## orthorhombic Fr2Cu2TiTe4 in C222
DFT (r2SCAN) results
unit cell volume (Z = 2): 609.9 Å³
volume per atom: 33.88 Å³

## monoclinic Al3Te2Se2 in C2/m
PBEsol+D4 results
unit cell volume (14 atoms): 312.1 Å³
volume per atom: 22.30 Å³